Calculated properties

[r2SCAN+rVV10] SbI (203̄) (#12): surface energy = 0.18 J/m2
[r2SCAN] ScAl₃ (#166): highest phonon energy = 43 meV
[r2SCAN+U] Li₄CrO(PO₄)₂ (#2): mean Bader basin volume (Li) = 3.2 Å³, mean Bader basin volume (Cr) = 6.6 Å³, mean Bader basin volume (P) = 2.9 Å³, mean Bader basin volume (O) = 15.4 Å³
[r2SCAN] TmWO₄Cl (#2): rms displacement at 298 K (Tm, a) = 0.079 Å, rms displacement at 298 K (Tm, b) = 0.078 Å, rms displacement at 298 K (Tm, c) = 0.086 Å, rms displacement at 298 K (W, a) = 0.081 Å, rms displacement at 298 K (W, b) = 0.072 Å, rms displacement at 298 K (W, c) = 0.082 Å